P-3m1 MgCl2(0001) on R-3m Sr3V2O8(0001); r2SCAN+rVV10 with HSE06 band edges; valence band discontinuity ΔEv (positive if higher in the film): -3.53 eV; conduction band discontinuity ΔEc (positive if higher in the film): -1.76 eV
ordered In0.25Ga0.75As [P-43m], vacant As site, in the growth that favours it most; r2SCAN+rVV10 with HSE06 band edges; formation energy in the +3 charge state with the Fermi level at the valence band maximum: 2.39 eV; formation energy in the +2 charge state with the Fermi level at the valence band maximum: 2.31 eV; formation energy in the +1 charge state with the Fermi level at the valence band maximum: 1.92 eV; formation energy in the 0 charge state with the Fermi level at the valence band maximum: 2.46 eV; formation energy in the -1 charge state with the Fermi level at the valence band maximum: 3.18 eV; formation energy in the -2 charge state with the Fermi level at the valence band maximum: 4.13 eV
MgAuGa [Pnma]; r2SCAN meta-GGA; absorptive part of the interband relative permittivity at 0.5 eV: 84; absorptive part of the interband relative permittivity at 0.75 eV: 74; absorptive part of the interband relative permittivity at 1 eV: 40; absorptive part of the interband relative permittivity at 1.25 eV: 36; absorptive part of the interband relative permittivity at 1.5 eV: 24; absorptive part of the interband relative permittivity at 2 eV: 13
ScGaAl2O6 [C2/c]; r2SCAN meta-GGA; cV(298 K): 0.651 J g⁻¹ K⁻¹
Ca4MgSi2N6 [Fddd], vacant Si site, in the growth that favours it most; r2SCAN with HSE06 band edges; formation energy in the -4 charge state with the Fermi level at the valence band maximum: 12.58 eV
SrPd3In3 [P6_3/m]; r2SCAN meta-GGA; CIELAB lightness L*: 85; redness (a*): 0.00; CIELAB b*: 11; chroma C*: 11
KZnAlS3 [Cc]; r2SCAN meta-GGA; static dielectric constant ε0: 7.7
LaAs2P3 [P2_1/m]; HSE06 hybrid DFT; theoretical Eg (direct): 0.78 eV; theoretical band gap with SOC: 0.09 eV
La2ScPt7P3 [I-4m2]; r2SCAN meta-GGA; N(EF): 0.34 per eV per atom
BaIn2Se4 [Fddd], F atom occupying a Se lattice site, site 32h at 0.0 0.09 0.25, in the growth that favours it most; r2SCAN+rVV10 with HSE06 band edges; formation energy in the +1 charge state with the Fermi level at the valence band maximum: -0.04 eV; formation energy in the -1 charge state with the Fermi level at the valence band maximum: 3.43 eV
Li2MnP2O7 [P21/c]; r2SCAN+U; dE_g/dP: 9.2 meV/GPa; theoretical slope of Eg versus the natural logarithm of volume: -0.70 eV; theoretical dE_g^dir/d ln V: -0.33 eV; volume scaling exponent of the magnetic moment: 0.00; bulk modulus −V(∂P/∂V): 76.4 GPa
HfZrTiNi2Pd2As4 [Pm]; r2SCAN meta-GGA; second-order elastic constant C46: 4.5 GPa